Q: What does r²SCAN give for wolframite-type NiMoO4 (P2/c) (-3% biaxial strain in the (001) plane, other dimensions held) (remark: not the ground state)?
A: The lowest zone-centre optic mode frequency (negative when imaginary) is 122.2 cm-1.

Q: What does HSE give for the (001) surface of scheelite-type YVO4 (I41/a) (ending in 2 O over YV, from the bulk band edges)?
A: The surface ionization energy is 8.3 eV.

Q: What does r2SCAN shifted to the HSE06 gap + SOC give for cesium bismuth tin iodide (CsBiSnI6) (P312, trigonal)?
A: The refractive index at 589 nm (E ⊥ c) is 2.73 and the refractive index for 589 nm light polarised parallel to the c-axis is 2.56.

Q: What does r2SCAN with HSE06 band edges give for a magnesium self-interstitial (Mg_i) in sodalite-type Mg4P6N12S (remark: further charges may be stable)?
A: The E(+2/+1) - E_VBM is 4.60 eV, the E_CBM - E(+2/+1) is 1.75 eV, the E(+1/0) - E_VBM is 5.06 eV and the E_CBM - E(+1/0) is 1.29 eV.

Q: What does r²SCAN give for CaTiTeO6 (P-31c, trigonal)?
A: The isochoric specific heat capacity (298 K) is 0.526 J g⁻¹ K⁻¹.

Q: What does HSE give for sodium lithium neptunium selenide (Na2LiNp3Se6) (C2/m, monoclinic)?
A: The theoretical E_g (direct) is 1.60 eV.

Task: estimate the r²SCAN result for yttrium iron carbide (Y2Fe2C3) (C2/m, monoclinic).
Answer: bulk modulus B 127 GPa

Q: What does r²SCAN give for the Mg-Pt-In compound Mg3Pt4In (I4/mmm, tetragonal)?
A: The absorption cross section per unit volume of a small sphere in water from 400 to 700 nm is 18 μm²/μm³ and the absorption cross section per unit volume of a small sphere in water from 700 to 1350 nm is 5.1 μm²/μm³.

Task: estimate the r2SCAN with HSE06 band edges result for a scandium vacancy defect (VSc) in scandium gallium oxide (Sc3Ga5O12) (Ia-3d, cubic).
Answer: no. of unpaired electrons for defect charge +3 0.00, no. of unpaired electrons for defect charge +1 0.00, no. of unpaired electrons for defect charge -1 0.00, no. of unpaired electrons for defect charge -2 1 and no. of unpaired electrons for defect charge -3 0.00

Task: estimate the r2SCAN+U result for sodium neptunium oxide (Na5NpO4) (C2/m, monoclinic).
Answer: energy above the convex hull 37 meV atom⁻¹ and crystal density 4.07 g/cm³

Q: What does r²SCAN give for CaAu2HfO4 (P2/m)?
A: The crystal density is 9.18 g/cm³, the energy relative to competing phases is 111 meV atom⁻¹ and the cohesive energy E_c is 5.58 eV per atom.

Q: What does r²SCAN give for barium zirconium selenide (Cmmm, orthorhombic)?
A: The formation energy is -1.9 eV per atom.

Task: estimate the r²SCAN result for Y3Pd2Au (P21/m).
Answer: orbital-resolved DOS at E_F for Y 4d (eV⁻¹ per Y atom) 0.85, orbital-resolved DOS at E_F for Pd 4d (eV⁻¹ per Pd atom) 0.11 and orbital-resolved DOS at E_F for Au 5d (eV⁻¹ per Au atom) 0.048

Q: What does r2SCAN with HSE06 band edges give for an oxygen self-interstitial (O_i) in PtIn6Ge2O9 (Fm-3m, cubic) (in the growth that favours it most)?
A: The defect formation energy ΔH_D,q (q = -2, E_F = E_V) is 5.97 eV.

Task: estimate the r²SCAN result for the (111) surface of Ca4Rh3 (C2/c).
Answer: vacuum work function 2.8 eV

Task: estimate the r2SCAN+rVV10 result for C11H20Cl3NO3 (P21, monoclinic).
Answer: nearest-neighbour bond length d(H–O) 0.97 Å, nearest-neighbour bond length d(H–N) 1.04 Å, nearest-neighbour bond length d(C–H) 1.09 Å, nearest-neighbour bond length d(C–O) 1.24 Å, d_NN(C–C) 1.52 Å and nearest-neighbour bond length d(C–N) 1.52 Å

Q: What does HSE give for RhSF (P3m1, trigonal)?
A: The theoretical E_g (direct) is 3.01 eV and the theoretical electronic band gap E_g with SOC included is 1.98 eV.

Q: What does r2SCAN+rVV10 give for a neutral lithium interstitial defect (Li_i) in double perovskite Sr2CoNbO6 (Fm-3m, cubic) (40-atom cell, from the pure elements) (remark: doubtful: the cells may be in different spin or electronic states, so their differences needn't come from the stated change)?
A: The E_form is 3.1 eV.

Task: estimate the r2SCAN+U result for radium gadolinium manganese oxide (RaGdMn2O5) (P4/mmm, tetragonal).
Answer: ⟨V_Bader⟩(Ra) 24.5 Å³, ⟨V_Bader⟩(Gd) 14.0 Å³, ⟨V_Bader⟩(Mn) 9.6 Å³ and ⟨V_Bader⟩(O) 12.8 Å³

Q: What does r2SCAN+rVV10 give for glassy Ba0.45Te0.55O1.55 (remark: a learned potential made the glass)?
A: The average Ba Born effective charge Z* is 2.78 e, the average O Born effective charge Z* is -1.89 e and the average Te Born effective charge Z* is 3.04 e.

Task: estimate the r²SCAN result for lanthanum yttrium vanadium oxide (LaY3V4O16) (C222, orthorhombic).
Answer: CBM effective mass 1.30 m0

Task: estimate the r²SCAN result for hafnium vanadium germanide (HfVGe) (P4/nmm, tetragonal).
Answer: vibrational contribution to the free energy at 50 K 36 meV atom⁻¹, vibrational contribution to the free energy at 100 K 33 meV atom⁻¹, vibrational contribution to the free energy at 200 K 17 meV atom⁻¹, vibrational contribution to the free energy at 298 K -9 meV atom⁻¹, vibrational contribution to the free energy at 600 K -131 meV atom⁻¹ and vibrational contribution to the free energy at 1000 K -352 meV atom⁻¹

Q: What does r²SCAN give for the Zr-Zn compound Zr3Zn (Pm-3n, cubic)?
A: The elastic constant C11 is 191 GPa, the elastic constant C12 is 53.8 GPa and the elastic constant C44 is 46.5 GPa.

Q: What does r²SCAN give for the Ti-Mo compound TiMo (Amm2, orthorhombic)?
A: The absorption cross section per unit volume of a small sphere in water from 400 to 700 nm is 12 μm²/μm³ and the absorption cross section per unit volume of a small sphere in water from 700 to 1350 nm is 3.8 μm²/μm³.

Task: estimate the r²SCAN result for the Ba-Au-Al compound BaAu2Al3 (C2/m, monoclinic).
Answer: mean atomic volume 22 A^3/atom

Q: What does r²SCAN give for Na5Tb4Si4O16F (I-4, tetragonal)?
A: The Fröhlich coupling constant α for electrons is 2.86, the polaron binding energy E_pol (electron) is 167 meV, the electron polaron effective mass is 0.91 m0, the hole Fröhlich coupling constant is 10.8 and the ⟨ħω_LO⟩ is 56 meV.

Task: estimate the r2SCAN+rVV10 with HSE06 band edges result for I222 Ag2BaSnSe4(100) on Pm-3m Rb3AuO(110).
Answer: VBO (Ag2BaSnSe4 − Rb3AuO) 0.127 eV and CBO (Ag2BaSnSe4 − Rb3AuO) 0.0269 eV

Task: estimate the r2SCAN+rVV10 with HSE06 band edges result for a sulfur vacancy defect (VS) in Ge4Se3S (P-1, triclinic).
Answer: full width at half maximum of the emission band at room temperature for hole capture at charge -1 0.33 eV

Task: estimate the PET-OMAD-S+D3(BJ) (machine-learned potential) result for In7P2As3Sb2 (R3m).
Answer: mean atomic volume 28 A^3/atom

Q: What does r²SCAN give for the Lu-In compound LuIn (P4/mmm, tetragonal)?
A: The a is 3.370 Å, the lattice parameter c is 4.327 Å, the crystal density is 9.790 g/cm³, the average nearest-neighbour interatomic distance is 3.219 Å and the average distance from Lu to its 12 nearest neighbors is 3.269 Å.

Task: estimate the r²SCAN result for rock salt terbium monoselenide.
Answer: color coordinate L* 84, CIELAB red-green coordinate a* 0.00, b* value 50 and C*_ab 50

Q: What does r²SCAN give for a (001) slab of barium rhodium phosphide (BaRh2P2) (I4/mmm, tetragonal)?
A: The specific surface energy is 0.7 J m⁻².